PBEsol run on Sc3YB8 (No. 191) finished: unit cell volume = 124.2 Å³, number of atoms in the cell = 12
rVV10 run on ordered Al0.5In0.5As (No. 164) finished: volume of the unit cell (8 atoms) = 211.9 Å³, volume per atom = 26.49 Å³
r2SCAN+U run on TcFeLi2O6 (No. 148) finished: volume of the conventional unit cell (hexagonal axes, 30 atoms) = 294.0 Å³
r2SCAN run on InRhRuHf (No. 215) finished: conventional cell volume = 264.0 Å³, number of formula units Z = 4
PBEsol run on Cd2SnSTe2 (No. 12) finished: unit-cell volume (24 atoms) = 621.9 Å³
r2SCAN run on Mn2CaAs2 (No. 164) (remark: not the ground state; doubtful) finished: unit-cell volume = 112.2 Å³, number of formula units Z = 1, volume per atom = 22.44 Å³
r2SCAN run on Co6Mn3Ge2Si (No. 71) finished: unit cell volume = 270.7 Å³, number of formula units Z = 2
r2SCAN+rVV10 run on ScCeRbSe5 (No. 63) finished: volume of the unit cell = 880.3 Å³, number of formula units Z = 4
LDA run on V (Pm-3n) finished: unit cell volume = 102.4 Å³, number of atoms in the cell = 8
PBE+D3(BJ) run on ZnMg2Cl6 (No. 12) finished: cell volume V (Z = 2) = 392.0 Å³, volume per atom = 21.78 Å³
r2SCAN run on Al12Sr8O21Te2 (No. 8) finished: volume of the conventional unit cell = 1594 Å³, number of atoms in the cell = 86
vdW-DF2 run on Ni3ScB2 (No. 191) finished: cell volume V (Z = 1) = 67.06 Å³
r2SCAN run on SnScAg2 (No. 123) finished: volume of the unit cell (Z = 1) = 79.56 Å³
r2SCAN+U run on Mn4LiK11O16 (No. 121) finished: unit cell volume = 1066 Å³, number of formula units Z = 2
LDA run on TiSiC2 (No. 115) finished: unit-cell volume (4 atoms) = 45.60 Å³
PBE run on AuAg2InO2 (No. 11) finished: volume of the conventional unit cell (12 atoms) = 241.5 Å³, volume per atom = 20.12 Å³
r2SCAN run on TaV4N5 (P-6m2) finished: conventional cell volume = 90.00 Å³, number of formula units Z = 1
PBE run on In2GaAlSe6 (P-6m2) finished: unit cell volume = 254.2 Å³, number of atoms in the cell = 10, volume per atom = 25.42 Å³
vdW-DF-cx run on InCuAgRu (No. 47) finished: conventional cell volume = 62.16 Å³, number of formula units Z = 1
rev-vdW-DF2 run on gallium trichloride (No. 12) finished: unit cell volume = 465.1 Å³, number of atoms in the cell = 16
HSE12s run on Hf2InN (R-3m) finished: cell volume V (hexagonal axes, 12 atoms) = 201.4 Å³, volume per atom = 16.79 Å³
LDA run on C15 Fe2Y (No. 227) finished: volume of the unit cell (24 atoms) = 345.4 Å³
PBEsol run on zinc silicon nitride (No. 160) finished: cell volume (hexagonal axes) = 125.5 Å³, number of formula units Z = 3
r2SCAN run on PtCuAl3 (Imm2) finished: unit-cell volume = 142.6 Å³, number of atoms in the cell = 10
PBE run on PbO2 (P-62c) finished: volume of the unit cell (Z = 6) = 270.7 Å³
HSE06+D3 run on C3IN (P21/m) finished: unit cell volume = 231.2 Å³, number of formula units Z = 2, volume per atom = 23.12 Å³
r2SCAN run on eta-AuSn4 (Ccce) finished: cell volume V (20 atoms) = 509.1 Å³
PBEsol run on ordered ZrNbSn0.25Ge0.75 (No. 38) finished: volume of the conventional unit cell (24 atoms) = 450.9 Å³
PET-MAD-S 1.6+D3(BJ) (machine-learned potential) run on C12H10Cl2HgN2O4 (P-1) finished: unit cell volume = 345.0 Å³, number of formula units Z = 1
HSE06 run on Ti7Ni16SbO32 (No. 215) finished: conventional cell volume (Z = 1) = 585.8 Å³
HSE06 run on CuPS3 (No. 136) finished: unit-cell volume = 437.8 Å³, number of atoms in the cell = 20
PBE+D3(BJ) run on InHg2 (No. 139) finished: unit cell volume (Z = 2) = 151.7 Å³